Simulation summary

| Formula | Symmetry | Method | Remark | Result |
|---|---|---|---|---|
| Br5Ca4P | C2/m | r²SCAN | - | volume of the conventional unit cell 614.3 Å³; number of formula units Z 2 |
| cobalt manganese selenide (Co2MnSe4) | C2/m | r2SCAN+rVV10 | - | volume of the conventional unit cell 248.8 Å³; number of atoms in the cell 14; volume per atom 17.77 Å³ |
| tantalum niobium vanadium nitride (TaNbV2N4) | Pm | PET-OMat-S (machine-learned potential) | - | volume of the conventional unit cell 158.3 Å³; number of atoms in the cell 16 |
| SnPb2CGe2 | I-4m2 | LDA | - | volume of the conventional unit cell 308.1 Å³; number of atoms in the cell 12 |
| Sn3SSeTe | P3m1 | AM05 | - | volume of the conventional unit cell 161.9 Å³; number of formula units Z 1 |
| MgScInS4 | P2/c | r2SCAN+rVV10 | - | volume of the conventional unit cell 612.9 Å³; number of atoms in the cell 28 |
| Sr2Ir intermetallic | C2/m | PBEsol | - | volume of the conventional unit cell (12 atoms) 365.5 Å³ |
| cubic nickelous oxide | - | r2SCAN+U+rVV10 | - | volume of the conventional unit cell 72.48 Å³; number of atoms in the cell 8 |
| Ir2NbGa intermetallic | I4/mmm | r²SCAN | - | volume of the conventional unit cell 120.2 Å³; number of formula units Z 2 |
| Ti7W5 intermetallic | Cmmm | r²SCAN | - | volume of the conventional unit cell 394.2 Å³; number of formula units Z 2 |
| Ca3(TeO3)2Br2 | C2/m | r2SCAN+rVV10 | - | volume of the conventional unit cell 528.3 Å³; number of formula units Z 2 |
| As3Se4 | R-3m | r2SCAN+rVV10 | - | volume of the conventional unit cell (hexagonal axes) 477.1 Å³; number of formula units Z 3; volume per atom 22.72 Å³ |
| InGaSbAs | Cm | r²SCAN | - | volume of the conventional unit cell (24 atoms) 690.5 Å³ |
| Rb3Ca(PO4)2 | C2/m | r²SCAN | - | volume of the conventional unit cell 451.6 Å³; number of formula units Z 2 |
| calcium zirconium chloride (CaZrCl6) | Fm-3m | HSE06 | - | volume of the conventional unit cell 1128 Å³; number of formula units Z 4; volume per atom 35.26 Å³ |
| Br2Ga2Hg3Te5 | P1 | r2SCAN+rVV10 | - | volume of the conventional unit cell (12 atoms) 396.8 Å³ |
| BaMgAs2 | P-6m2 | vdW-DF3-opt1 | - | volume of the conventional unit cell 110.8 Å³; number of formula units Z 1 |
| orthorhombic NiGe | Pnma | PBEsol | - | volume of the conventional unit cell 105.0 Å³; number of formula units Z 4 |
| chalcopyrite GaInP2 | I-42d | HSE06 | - | volume of the conventional unit cell 365.8 Å³; number of atoms in the cell 16 |
| LiCdC12 | P6/mmm | MACE-MPA-0 (machine-learned potential) | doubtful: it relaxed to a cell whose proportions differ from the given one's by over 8% | volume of the conventional unit cell (14 atoms) 173.3 Å³; volume per atom 12.38 Å³ |
| BGa5InSb7 | R3m | PET-OMAD-S (machine-learned potential) | - | volume of the conventional unit cell (hexagonal axes) 1163 Å³; number of formula units Z 3; volume per atom 27.68 Å³ |
| MnNiAl2 | P4/mmm | SevenNet-0 (machine-learned potential) | - | volume of the conventional unit cell 49.12 Å³; number of formula units Z 1 |
| rock-salt ZrC | Fm-3m | PBEsol | - | volume of the conventional unit cell 101.8 Å³; number of formula units Z 4; volume per atom 12.72 Å³ |
| Pt2Ni3 intermetallic | I4/mmm | r²SCAN | - | volume of the conventional unit cell (10 atoms) 126.1 Å³; volume per atom 12.61 Å³ |